SrBa (Cmmm)
functional: WC
unit cell volume: 205.6 Å³
number of formula units Z: 2
volume per atom: 51.41 Å³

Pb3LaO (Cmcm)
functional: DFT-r2SCAN
unit cell volume (Z = 4): 561.6 Å³